DFT results

* Ba6TeSe2S3 (C2/m): r2SCAN+rVV10 and r2SCAN frequency of the strongest IR mode 150 1/cm, maximum IR mode intensity 527 km/mol, total infrared absorption intensity 3360 km/mol, highest polar LO phonon frequency 235 1/cm
* Bi2O2S (I4/mmm), (101) surface, ending in Bi over O, from the bulk band edges: r²SCAN surface ionization energy 4.5 eV
* Ba9Bi3N2 (P-3m1): r2SCAN+rVV10 number of interstitial electrons per formula unit 0.27
* SrAg (Pm-3m): r²SCAN electron-phonon coupling strength λ 0.401, conduction-electron mean free path at 300 K 8.662 nm
* FeGe(BO3)2 (P-1): r2SCAN+U Fe RMS displacement per axis at 298 K 0.069 Å, Ge RMS displacement per axis at 298 K 0.055 Å, B RMS displacement per axis at 298 K 0.065 Å, O RMS displacement per axis at 298 K 0.069 Å
* LiPaVS4 (Imma): r²SCAN calculated band gap 0.6 eV
* 65.3Al2O3·34.7BaO glass: r2SCAN+rVV10 (remark: a learned potential made the glass) ρ 3.64 g/cm^3
* MgTi2N3 (Immm): r²SCAN ΔEf -1.7 eV atom⁻¹
* MgV4O4(PO4)4 (P-1): r2SCAN+U shifted to the HSE06 gap refractive index (589 nm, 53° from c) 2.12, RI at 589 nm (vibration direction 11° from a) 2.25, refractive index (589 nm, 37° from c) 2.41
* Sc3Mg2Al (P4/mmm): r²SCAN width of the hyperbolic region 0.00 eV, ⟨ε2^inter⟩ (800–2500 nm) 32
* Si2N2O (Cmc21), vacancy of N next to interstitial H: HSE (remark: v_N–H_i can rearrange into a lower defect; shallow levels aren't counted) q_max (most positive stable charge) 2 e, q_min (most negative stable charge) -2 e
* CoZnSi (P21/m): GGA-PBEsol V/N 13 Å³ per atom
* tetradymite-type Sb2Te2Se (R-3m), valence-band holes: r2SCAN + spin-orbit coupling (remark: The undoped crystal's own electrons and holes change the coefficient by 10 μV/K or more up to 10¹⁸ per cm³ at 300 K, up to 10¹⁹ at 600 K and up to 10²⁰ at 900 K, and the second set's often at heavier doping and lower temperature too. Those values hang on the gap, and on giving electrons and holes the same relaxation time. r2SCAN usually makes a gap too narrow. HSE06 gives these bands a gap of 0.03 eV) S at carrier concentration 1e+19 cm⁻³ and T = 900 K 139 uV/K, S at carrier concentration 1e+20 cm⁻³ and T = 900 K 246 uV/K, S at carrier concentration 1e+21 cm⁻³ and T = 900 K 111 uV/K
* cubic HfN(100)/orthorhombic AlGaN2(010) [wurtzite (10-10)] stack: r2SCAN+rVV10 (remark: this method failed a lab check: work of separation) work per unit area to separate the interface into two free surfaces 2.83 J/m2
* CrP3O9 (P-6c2): r2SCAN+U largest on-site spin moment (sphere-integrated) 2.43 μB, relative energy of the lowest-lying non-altermagnetic spin structure (lowest altermagnet taken as zero) -0.3 meV per magnetic atom
* Mn12P23S (P1): r²SCAN (remark: the magnetic order is undecided) net magnetic moment μ 0.0 Bohr magnetons per atom
* CsGdNb6Cl18 (R3): r2SCAN+rVV10 Nb–Cl nearest-neighbor distance 2.45 Å, Gd–Cl nearest-neighbor distance 2.66 Å, Cs–Cl nearest-neighbor distance 3.52 Å
* Sr2PdTiO5 (Cmcm): the Bethe-Salpeter equation (on r2SCAN's bands) BSE binding energy of the lowest singlet exciton 0.665 eV, E(first non-dark singlet) − E(S1) 665 meV, exciton singlet–triplet splitting 370.5 meV
* C12H12N2Te2 (P-1): r2SCAN+rVV10 second-order elastic constant C11 18.5 GPa, second-order elastic constant C12 9.2 GPa, second-order elastic constant C13 6.1 GPa, second-order elastic constant C22 16.4 GPa, second-order elastic constant C23 5.2 GPa, second-order elastic constant C33 23.3 GPa
* Na2AcPuTe4 (P2/m): r2SCAN+rVV10 shifted to the HSE06 gap calculated offset of the absorption onset above the band gap 0.32 eV, energy at which direct absorption first reaches 10 per micrometre 2.93 eV, direct absorption coefficient at 589 nm 1.3 per μm, ideal solar cell efficiency for a 0.5 μm thick absorber with direct absorption only 17.8 %
* Ba2HI2F (P-4m2): r2SCAN+rVV10 Ba RMS displacement per axis at 0 K 0.040 Å, H RMS displacement per axis at 0 K 0.149 Å, I RMS displacement per axis at 0 K 0.045 Å, F RMS displacement per axis at 0 K 0.068 Å
* amorphous Si58Ca42 oxynitride with 18% N: r2SCAN+rVV10 (remark: a learned potential made the glass; this method failed its lab check; its conductivities tend to be low) Allen–Feldman thermal conductivity κAF at T = 600 K 1.02 W m⁻¹ K⁻¹
* rock-salt yttrium monotelluride (Fm-3m), (1 0 0)-oriented surface, slab: large: r²SCAN ΔE_H* (r2SCAN) -0.02 eV
* TiCr3Al2C2 (P3m1): r²SCAN ħω_p 2.31 eV, Fermi-surface rms average of vF 2.54 ×10⁵ m/s, interconnect figure of merit ρλ 25.3 ×10⁻¹⁶ Ω m², ħω_p,min 0.64 eV, ħω_p (max) 2.79 eV, resistivity–mean free path product along the best axis 17.5 ×10⁻¹⁶ Ω m²